r2SCAN+rVV10 run on a-Si62C38 (2.280 g/cm3) (remark: a learned potential made the glass) finished: specific heat capacity in the harmonic approximation at 500 K = 0.958 kJ/(kg K), specific heat capacity in the harmonic approximation at 600 K = 1.01 kJ/(kg K)
r2SCAN+rVV10 run on a-Si79N11B10 (2.330 g/cm3) (remark: a learned potential made the glass) finished: specific heat capacity in the harmonic approximation at 100 K = 0.283 kJ/(kg K), specific heat capacity in the harmonic approximation at 150 K = 0.456 kJ/(kg K), specific heat capacity in the harmonic approximation at 200 K = 0.589 kJ/(kg K), specific heat capacity in the harmonic approximation at 250 K = 0.684 kJ/(kg K), specific heat capacity in the harmonic approximation at 300 K = 0.753 kJ/(kg K), specific heat capacity in the harmonic approximation at 400 K = 0.841 kJ/(kg K)
r2SCAN+rVV10 run on a-Al0.39B0.38Si0.23O0.69N0.61 (remark: a learned potential made the glass) finished: specific heat capacity in the harmonic approximation at 500 K = 1.07 kJ/(kg K), specific heat capacity in the harmonic approximation at 600 K = 1.15 kJ/(kg K)
r2SCAN+rVV10 run on a-SiO0.24N1.17 (remark: a learned potential made the glass) finished: specific heat capacity in the harmonic approximation at 500 K = 0.955 kJ/(kg K), specific heat capacity in the harmonic approximation at 600 K = 1.03 kJ/(kg K)
r2SCAN+rVV10 run on amorphous Zn62In24Ga14 oxide (remark: a learned potential made the glass) finished: specific heat capacity in the harmonic approximation at 100 K = 0.211 kJ/(kg K), specific heat capacity in the harmonic approximation at 150 K = 0.300 kJ/(kg K), specific heat capacity in the harmonic approximation at 200 K = 0.367 kJ/(kg K), specific heat capacity in the harmonic approximation at 250 K = 0.415 kJ/(kg K), specific heat capacity in the harmonic approximation at 300 K = 0.449 kJ/(kg K), specific heat capacity in the harmonic approximation at 400 K = 0.491 kJ/(kg K)
r2SCAN+rVV10 run on amorphous Ta58Ge31Al11 oxide (remark: a learned potential made the glass) finished: specific heat capacity in the harmonic approximation at 500 K = 0.421 kJ/(kg K), specific heat capacity in the harmonic approximation at 600 K = 0.438 kJ/(kg K)
r2SCAN+rVV10 run on a-(ZrO2)0.451(La2O3)0.22(HfO2)0.329 (remark: a learned potential made the glass) finished: specific heat capacity in the harmonic approximation at 100 K = 0.154 kJ/(kg K), specific heat capacity in the harmonic approximation at 150 K = 0.226 kJ/(kg K), specific heat capacity in the harmonic approximation at 200 K = 0.280 kJ/(kg K), specific heat capacity in the harmonic approximation at 250 K = 0.319 kJ/(kg K), specific heat capacity in the harmonic approximation at 300 K = 0.346 kJ/(kg K), specific heat capacity in the harmonic approximation at 400 K = 0.379 kJ/(kg K)
DFT (r2SCAN) run on amorphous W76Al24 (remark: a learned potential made the glass; some cells are partly ordered) finished: specific heat capacity in the harmonic approximation at 100 K = 0.107 kJ/(kg K), specific heat capacity in the harmonic approximation at 150 K = 0.133 kJ/(kg K), specific heat capacity in the harmonic approximation at 200 K = 0.146 kJ/(kg K), specific heat capacity in the harmonic approximation at 250 K = 0.154 kJ/(kg K), specific heat capacity in the harmonic approximation at 300 K = 0.159 kJ/(kg K), specific heat capacity in the harmonic approximation at 400 K = 0.164 kJ/(kg K)